Computed values

TiInMnS3 [Cmcm] was studied in r2SCAN meta-GGA, where its shear modulus equals 30.0 GPa, its Young's modulus of elasticity equals 70.8 GPa, its Poisson's ratio equals 0.18, its mass density equals 4.46 g cm⁻³, its bulk modulus equals 34.9 GPa and its universal anisotropy factor AU equals 0.86.